Q: What does HSE06 give for potassium lithium niobium oxide (KLiNb₂O₆) [#146] (remark: doubtful)?
A: The conventional cell volume (hexagonal axes) is 378.7 Å³ and the number of formula units Z is 3.

Task: estimate the PBEsol result for Ru3Co5Ni2 [Cm].
Answer: unit cell volume 226.2 Å³ and number of formula units Z 2

Q: What does HSE06 give for cesium copper fluoride (CsCuF₆) [#148]?
A: The unit cell volume (hexagonal axes, 24 atoms) is 431.2 Å³.

Task: estimate the MACE-MPA-0+D3(BJ) (machine-learned potential) result for H₅As₂PO₁₀ [#2].
Answer: cell volume V 187.0 Å³ and number of formula units Z 1

Q: What does r2SCAN give for the Au-Li compound Au₈Li [#139]?
A: The unit cell volume is 306.6 Å³ and the number of formula units Z is 2.

Q: What does r2SCAN give for Fr₄SeCl₂ [#65]?
A: The volume of the conventional unit cell is 758.4 Å³ and the number of formula units Z is 2.

Task: estimate the r2SCAN result for yttrium indium nitride (Y₄InN₃) [#194].
Answer: unit cell volume (Z = 2) 285.9 Å³

Q: What does PBEsol give for cadmium mercury oxide (CdHgO₂) [#156]?
A: The unit cell volume is 135.0 Å³ and the number of atoms in the cell is 8.

Task: estimate the HSE06 result for cesium niobium indium phosphide (Cs₄NbInP₄) [#23].
Answer: cell volume V 727.4 Å³ and number of formula units Z 2

Q: What does MACE-MPA-0 (machine-learned potential) give for Sr₆Te₅Se [#12]?
A: The cell volume V (Z = 2) is 882.8 Å³.

Task: estimate the rev-vdW-DF2 result for the Pd-Tl compound Pd₇Tl [#225].
Answer: volume of the conventional unit cell 511.4 Å³ and number of formula units Z 4

Task: estimate the r2SCAN result for the Fe-Co-Pt compound Fe₂Co₅Pt₅ [#12].
Answer: unit cell volume (Z = 2) 316.1 Å³